PET-OMat-S (machine-learned potential) run on ZnCdS₂ in P3m1 finished: cell volume V = 184.8 Å³, number of formula units Z = 2
r²SCAN run on SnPtMg in F4̄3m finished: cell volume V = 249.7 Å³, number of atoms in the cell = 12
PET-MAD-S 1.6 (machine-learned potential) run on B4Sb3P in P-43m finished: cell volume V = 129.6 Å³, number of atoms in the cell = 8
r²SCAN+rVV10 run on InCdP₂ in P4̄m2 finished: cell volume V (4 atoms) = 100.6 Å³
PBEsol run on Pd3Pt2Ag3 in Amm2 finished: cell volume V = 245.2 Å³, number of formula units Z = 2
MACE-MPA-0 (machine-learned potential) run on NiCoV in Imm2 finished: cell volume V (Z = 2) = 68.53 Å³
PET-OMat-S (machine-learned potential) run on Fe₄MgCaO₈ in R3m finished: cell volume V (hexagonal axes) = 495.3 Å³, number of atoms in the cell = 42
r²SCAN run on LiCuAl2S4 in I-4 finished: cell volume V = 303.0 Å³, number of atoms in the cell = 16
r²SCAN run on CoVSi in F4̄3m finished: cell volume V (Z = 4) = 155.8 Å³
EAM (force field) run on MoAu3 in Pmmn finished: cell volume V = 138.4 Å³, number of formula units Z = 2
r²SCAN+SOC run on RuAgZn2 in P4/mmm finished: cell volume V = 56.60 Å³, number of formula units Z = 1
r²SCAN run on SnBe₂GeP₄ in I4̄2m finished: cell volume V = 299.4 Å³, number of atoms in the cell = 16, volume per atom = 18.71 Å³
PBEsol run on AlNbTiC in P6̄m2 finished: cell volume V (Z = 4) = 223.6 Å³, volume per atom = 13.98 Å³
HSE06 run on PdNa₂O₂ in Cmc2₁ finished: cell volume V = 259.3 Å³, number of formula units Z = 4
r²SCAN run on AlBiTeCl₄ in I4̄ finished: cell volume V (56 atoms) = 1784 Å³
PBEsol run on Pb2Hg2SSe3 in R3m finished: cell volume V (hexagonal axes) = 765.9 Å³, number of formula units Z = 3
SOGGA run on AgGaI4 in I-4 finished: cell volume V (Z = 2) = 451.5 Å³
CHGNet 0.3.0 (machine-learned potential) run on In₄Cu₃Ni₅ in P3m1 finished: cell volume V (12 atoms) = 172.5 Å³
PBEsol run on InLaBi₂O₆ in R3 finished: cell volume V (hexagonal axes) = 469.5 Å³, number of formula units Z = 3
r²SCAN+rVV10 run on Ag₂CaSr₂O₅ in Immm finished: cell volume V (20 atoms) = 290.0 Å³
r²SCAN+rVV10 run on MnGe₃Te₄ in Pm finished: cell volume V (Z = 1) = 209.1 Å³
rev-vdW-DF2 run on PbGeO2 in Cm finished: cell volume V = 280.6 Å³, number of formula units Z = 4
PBE run on Ni in Fm-3m finished: cell volume V = 44.12 Å³, number of atoms in the cell = 4, volume per atom = 11.03 Å³
r²SCAN run on Sr₅O₃ in P4/nmm finished: cell volume V = 2222 Å³, number of formula units Z = 10